Computed values

Ba3Y2O6 (space group No. 139), Co(Y) center by the study of a defect (r2SCAN, along one configuration coordinate) => defect emission linewidth (FWHM) at T = 300 K 0.65 eV, Huang–Rhys parameter S of the defect center 21.5